At the HSE06+D3 level, Br2ClLu (#12) shows a computed minimum direct band gap of 5.17 eV, a density of 4.95 g cm⁻³ and an energy above the convex hull of competing phases of 5 meV per atom.